DFT results

Q: What does HSE06+D3 give for TlIn7P8S32 (space group P-4)?
A: The conventional cell volume (Z = 1) is 1111 Å³.